According to DFT-r2SCAN, hexagonal YRhCu intermetallic (P-6m2) has a per-atom electron population of the occupied Y(4d) states of 1.9, an occupied Y 4d band centre relative to EF of -2.63 eV, a per-atom electron population of the occupied Rh(4d) states of 8.6, an occupied Rh 4d band centre relative to EF of -2.28 eV, a per-atom electron population of the occupied Cu(3d) states of 9.7 and an occupied Cu 3d band centre relative to EF of -3.15 eV.
At the DFT-r2SCAN level, monoclinic CoTi2Te4 (cobalt titanium telluride) (C2/m) shows a per-atom electron population of the occupied Te(5p) states of 4.5 and an occupied Te 5p band centre relative to EF of -3.32 eV.
According to DFT-r2SCAN, hexagonal Sc2Ru3Ir intermetallic (P63/mmc) has a per-atom electron population of the occupied Sc(3d) states of 1.8, an occupied Sc 3d band centre relative to EF of -2.26 eV, a per-atom electron population of the occupied Ru(4d) states of 7.3, an occupied Ru 4d band centre relative to EF of -2.96 eV, a per-atom electron population of the occupied Ir(5d) states of 7.9 and an occupied Ir 5d band centre relative to EF of -3.28 eV.
At the r2SCAN+rVV10 level, triclinic C3H5F6FeN4O3P (P-1) shows a per-atom electron population of the occupied O(2p) states of 3.8, a band center ε_2p − E_VBM of occupied O states of -6.27 eV, a per-atom electron population of the occupied N(2p) states of 3.0, a band center ε_2p − E_VBM of occupied N states of -5.82 eV, a per-atom electron population of the occupied H(1s) states of 0.7 and a band center ε_1s − E_VBM of occupied H states of -4.45 eV.
At the DFT-r2SCAN level, cubic HgCr2Se4 (mercury chromium selenide) (Fd-3m) shows a per-atom electron population of the occupied Hg(5d) states of 9.9, an occupied Hg 5d band centre relative to EF of -7.04 eV, a per-atom electron population of the occupied Cr(3d) states of 4.7, an occupied Cr 3d band centre relative to EF of -2.28 eV, a per-atom electron population of the occupied Se(4p) states of 4.7 and an occupied Se 4p band centre relative to EF of -2.92 eV.
According to DFT-r2SCAN, rhombohedral CdHPO3 (R-3) has a per-atom electron population of the occupied Cd(4d) states of 10, a band center ε_4d − E_VBM of occupied Cd states of -5.88 eV, a per-atom electron population of the occupied H(1s) states of 1.1, a band center ε_1s − E_VBM of occupied H states of -3.91 eV, a per-atom electron population of the occupied P(3p) states of 1.4 and a band center ε_3p − E_VBM of occupied P states of -5.14 eV.
At the DFT-r2SCAN level, trigonal Sm2O2(CN2) (P-3m1) shows a per-atom electron population of the occupied Sm(5d) states of 1.3, a band center ε_5d − E_VBM of occupied Sm states of -2.70 eV, a per-atom electron population of the occupied C(2p) states of 1.9, a band center ε_2p − E_VBM of occupied C states of -4.48 eV, a per-atom electron population of the occupied O(2p) states of 4.8 and a band center ε_2p − E_VBM of occupied O states of -1.97 eV.
According to DFT-r2SCAN, orthorhombic YbB2O4 (Pbcn) has a per-atom electron population of the occupied Yb(5d) states of 0.8, an occupied Yb 5d band centre relative to EF of -8.18 eV, a per-atom electron population of the occupied Yb(4f) states of 13.9, a per-atom electron population of the occupied B(2p) states of 0.8 and an occupied B 2p band centre relative to EF of -9.51 eV.
According to DFT-r2SCAN, rhombohedral ordered Cs2K0.5Li0.5GaF6 (R-3m) has a per-atom electron population of the occupied Ga(4p) states of 0.6, a band center ε_4p − E_VBM of occupied Ga states of -2.52 eV, a per-atom electron population of the occupied F(2p) states of 5.7 and a band center ε_2p − E_VBM of occupied F states of -0.95 eV.
According to DFT-r2SCAN, tetragonal LaSnO (lanthanum tin oxide) (P4/nmm) has a per-atom electron population of the occupied La(5d) states of 1.4, an occupied La 5d band centre relative to EF of -3.97 eV, a per-atom electron population of the occupied La(4f) states of 0.2, an occupied La 4f band centre relative to EF of -3.42 eV, a per-atom electron population of the occupied Sn(5s) states of 1.5 and an occupied Sn 5s band centre relative to EF of -6.72 eV.
According to DFT-r2SCAN, monoclinic KEu(SO4)2·H2O (P21/c) has a per-atom electron population of the occupied K(3p) states of 6.0, a band center ε_3p − E_VBM of occupied K states of -10.97 eV, a per-atom electron population of the occupied Eu(5d) states of 1.1, a band center ε_5d − E_VBM of occupied Eu states of -4.21 eV, a per-atom electron population of the occupied Eu(4f) states of 6.2 and a band center ε_4f − E_VBM of occupied Eu states of -0.92 eV.
According to r2SCAN+rVV10, orthorhombic Cs3Fe2S4 (cesium iron sulfide) (Pnma) has a per-atom electron population of the occupied Cs(5p) states of 6.0, a band center ε_5p − E_VBM of occupied Cs states of -8.68 eV, a per-atom electron population of the occupied Fe(3d) states of 6.3, a band center ε_3d − E_VBM of occupied Fe states of -3.25 eV, a per-atom electron population of the occupied S(3p) states of 5.1 and a band center ε_3p − E_VBM of occupied S states of -2.38 eV.
At the r2SCAN+rVV10 level, tetragonal CaLa2Bi9 intermetallic (P4/mmm) shows a per-atom electron population of the occupied La(5d) states of 2.1, a per-atom electron population of the occupied La(4f) states of 0.2, an occupied La 4f band centre relative to EF of -1.13 eV, a per-atom electron population of the occupied Bi(6s) states of 1.8, an occupied Bi 6s band centre relative to EF of -10.94 eV and a per-atom electron population of the occupied Bi(6p) states of 3.3.
At the r2SCAN+U level, BiFeTaO6 (P42nm) shows a per-atom electron population of the occupied Bi(6s) states of 1.5, an occupied Bi 6s band centre relative to EF of -8.65 eV, a per-atom electron population of the occupied Bi(6p) states of 1.1, an occupied Bi 6p band centre relative to EF of -4.99 eV, a per-atom electron population of the occupied Fe(3d) states of 5.6 and an occupied Fe 3d band centre relative to EF of -6.59 eV.
At the DFT-r2SCAN level, cubic W3Al intermetallic (Pm-3n) shows a per-atom electron population of the occupied W(5d) states of 5.0, an occupied W 5d band centre relative to EF of -3.01 eV, a per-atom electron population of the occupied Al(3p) states of 2.4 and an occupied Al 3p band centre relative to EF of -3.86 eV.
At the r2SCAN+rVV10 level, C17H16BrNO3S (P-1) shows a per-atom electron population of the occupied N(2p) states of 3.5, a band center ε_2p − E_VBM of occupied N states of -5.47 eV, a per-atom electron population of the occupied S(3p) states of 1.5, a band center ε_3p − E_VBM of occupied S states of -7.73 eV, a per-atom electron population of the occupied Br(4p) states of 5.0 and a band center ε_4p − E_VBM of occupied Br states of -2.65 eV.
At the DFT-r2SCAN level, triclinic Ag9AlS6 (silver aluminum sulfide) (P1) shows a per-atom electron population of the occupied Ag(4d) states of 9.8, a band center ε_4d − E_VBM of occupied Ag states of -3.58 eV, a per-atom electron population of the occupied Al(3p) states of 1.7, a per-atom electron population of the occupied S(3p) states of 4.9 and a band center ε_3p − E_VBM of occupied S states of -3.03 eV.
At the r2SCAN+rVV10 level, tetragonal La4CSb2 (I4/mmm) shows a per-atom electron population of the occupied La(5d) states of 2.0, a per-atom electron population of the occupied La(4f) states of 0.2, an occupied La 4f band centre relative to EF of -1.72 eV, a per-atom electron population of the occupied C(2p) states of 3.0, an occupied C 2p band centre relative to EF of -2.11 eV and a per-atom electron population of the occupied Sb(5s) states of 1.5.
According to r2SCAN+rVV10, monoclinic C4H6NiS6 (P21/c) has a per-atom electron population of the occupied Ni(3d) states of 8.7, a band center ε_3d − E_VBM of occupied Ni states of -2.07 eV, a per-atom electron population of the occupied C(2p) states of 3.2, a per-atom electron population of the occupied H(1s) states of 0.6, a band center ε_1s − E_VBM of occupied H states of -6.23 eV and a per-atom electron population of the occupied S(3p) states of 4.1.
At the r2SCAN+rVV10 level, monoclinic C8H10BrN3O2 (Cc) shows a per-atom electron population of the occupied N(2p) states of 3.7, a band center ε_2p − E_VBM of occupied N states of -5.76 eV, a per-atom electron population of the occupied Br(4p) states of 5.7 and a band center ε_4p − E_VBM of occupied Br states of -0.29 eV.
According to DFT-r2SCAN, tetragonal SrNiIrSn2 intermetallic (I-4m2) has a per-atom electron population of the occupied Sn(5p) states of 3.1 and an occupied Sn 5p band centre relative to EF of -3.17 eV.
According to DFT-r2SCAN, monoclinic La8CoSn2 intermetallic (C2/m) has a per-atom electron population of the occupied Sn(5s) states of 1.3, an occupied Sn 5s band centre relative to EF of -7.20 eV, a per-atom electron population of the occupied Sn(5p) states of 2.8 and an occupied Sn 5p band centre relative to EF of -1.98 eV.
At the r2SCAN+rVV10 level, triclinic CH5SeSBr3 (P1) shows a per-atom electron population of the occupied Br(4p) states of 5.3 and a band center ε_4p − E_VBM of occupied Br states of -2.47 eV.
According to DFT-r2SCAN, trigonal InTiSbO6 (P-31c) has a per-atom electron population of the occupied Sb(5s) states of 0.7, a band center ε_5s − E_VBM of occupied Sb states of -7.57 eV, a per-atom electron population of the occupied Sb(5p) states of 1.0, a band center ε_5p − E_VBM of occupied Sb states of -4.33 eV, a per-atom electron population of the occupied O(2p) states of 5.0 and a band center ε_2p − E_VBM of occupied O states of -2.16 eV.